Computed values

crystal; space group; theory; bulk modulus [GPa]
Sc2SbTe; R-3m, No. 166; DFT (r2SCAN); 67
GaCoSc2Se; P4/nmm, No. 129; DFT (r2SCAN); 88